crystal  space group  system  theory  result
BiO2 (dibismuth tetroxide)  I41/amd, #141  -  WC  electronic density of states near the Fermi level (within about 0.2 eV) 0.272 states/eV per atom
SrTiPt2In  I-4m2, #119  -  rVV10  electronic density of states near the Fermi level (within about 0.2 eV) 1.074 states/eV per atom
Nb2Co  -  (101) film, about 10 Å thick  LDA  electronic density of states near the Fermi level (within about 0.2 eV) 1.174 states/eV per atom
L12 Cu3Ag  -  -  r²SCAN  electronic density of states near the Fermi level (within about 0.2 eV) 0.325 states/eV per atom; average vF 9.392 10⁵ m/s
CV2  P-3m1  -  r2SCAN+rVV10  electronic density of states near the Fermi level (within about 0.2 eV) 0.416 states/eV per atom; average vF 2.401 10⁵ m/s
TiCu4Cd  F-43m, #216  -  LDA  electronic density of states near the Fermi level (within about 0.2 eV) 0.334 states/eV per atom
Nb4InZnC2  P-6m2, #187  -  SCAN  electronic density of states near the Fermi level (within about 0.2 eV) 0.384 states/eV per atom
Co3Ni  Pm-3m, #221  (111) surface plane, d_slab = 10.0 Å  GGA-PBEsol  electronic density of states near the Fermi level (within about 0.2 eV) 1.132 states/eV per atom; largest local magnetic moment (spin contribution) 1.773 Bohr magnetons
SnPbSi  Imm2, #44  same cell size and shape as SnGeSi  r²SCAN  electronic density of states near the Fermi level (within about 0.2 eV) 0.144 states/eV per atom
Sn3SiGe4  Cm  +3% uniaxial strain along [001]  GGA-PBEsol  electronic density of states near the Fermi level (within about 0.2 eV) 0.130 states/eV per atom; strain energy 5.609 meV per atom; uniaxial stress σ (positive in tension) 2.199 GPa
Ti2PdNi3Al2  P-4m2, #115  -  r²SCAN  electronic density of states near the Fermi level (within about 0.2 eV) 0.800 states/eV per atom
NiAs-type SnCu  -  +2.4% (10-10) biaxial strain  LAK  electronic density of states near the Fermi level (within about 0.2 eV) 0.315 states/eV per atom; average vF 11.80 10⁵ m/s
Co3Pt2PdNi2  Pmmm, #47  -  GGA-PBEsol  electronic density of states near the Fermi level (within about 0.2 eV) 1.211 states/eV per atom; DOS spin polarization near EF -66.55 %; largest local magnetic moment (spin contribution) 1.843 Bohr magnetons; magnetocrystalline anisotropy energy (MAE, easy axis positive) -0.236 meV per atom; magnetocrystalline anisotropy energy density (positive for an easy axis) -3.085 MJ/m³; orbital moment of the most magnetic element 0.072 Bohr magnetons
Ag2Al  Cmmm, #65  -  r²SCAN  electronic density of states near the Fermi level (within about 0.2 eV) 0.242 states/eV per atom
Zr2Si2CGe3  Cmm2  -  GGA-PBEsol  electronic density of states near the Fermi level (within about 0.2 eV) 0.427 states/eV per atom
SrPdAuAs2  -  slab model of the (100) surface, approximately 9 Å thick, indexed in the unit cell of the ordered structure  r²SCAN  electronic density of states near the Fermi level (within about 0.2 eV) 0.374 states/eV per atom
UCo5Si3  P4/mmm, #123  +2.25% (001) biaxial strain  GGA-PBEsol  electronic density of states near the Fermi level (within about 0.2 eV) 1.494 states/eV per atom; DOS spin polarization near EF 31.91 %; largest local magnetic moment (spin contribution) 1.335 Bohr magnetons; strain energy -0.452 meV per atom; average in-plane stress (σxx + σyy)/2 (tensile > 0) 5.096 GPa
L12 titanium trialuminide  -  -  vdW-DF3-opt1  electronic density of states near the Fermi level (within about 0.2 eV) 0.603 states/eV per atom; average vF 5.011 10⁵ m/s
La4AuAg2Ga  R-3m  -  SG4  electronic density of states near the Fermi level (within about 0.2 eV) 0.968 states/eV per atom
VWTi2Si4  Pmm2, #25  -  HSE  electronic density of states near the Fermi level (within about 0.2 eV) 0.417 states/eV per atom
HfSc2PdCu2Zn3  Amm2, #38  biaxially strained by +1.5% in the (001) plane, cell otherwise fixed  GGA-PBEsol  electronic density of states near the Fermi level (within about 0.2 eV) 0.769 states/eV per atom; strain energy 5.258 meV per atom; average in-plane stress (σxx + σyy)/2 (tensile > 0) 3.454 GPa
HfMoTi2Si4  Pm, #6  -  GGA-PBEsol  electronic density of states near the Fermi level (within about 0.2 eV) 0.545 states/eV per atom; Hill shear modulus 98.24 GPa; isotropic Young's modulus in the Voigt–Reuss–Hill (VRH) scheme 247.3 GPa; ν (Hill average) 0.259; longitudinal sound velocity vl (polycrystalline) 6.690 km s⁻¹; S-wave velocity of the polycrystalline material 3.816 km s⁻¹
V3PtN  Pm-3m, #221  -  HSE  electronic density of states near the Fermi level (within about 0.2 eV) 0.662 states/eV per atom; Hill shear modulus 85.26 GPa; isotropic Young's modulus in the Voigt–Reuss–Hill (VRH) scheme 232.7 GPa; C11 379.4 GPa; C12 239.9 GPa; C44 97.52 GPa
Cu2In  P4/nmm, #129  -  GGA-PBEsol  electronic density of states near the Fermi level (within about 0.2 eV) 0.373 states/eV per atom; intraband plasma frequency ωp (isotropic average) 9.286 eV; bare in-plane plasma frequency ωp,ab 9.539 eV; ħω_p,c 8.760 eV; direction-averaged resistivity scaling figure of merit (ρ0λ) 6.902 10⁻¹⁶ Ω m²; in-plane ρ0 × λ (⊥ c) 6.522 10⁻¹⁶ Ω m²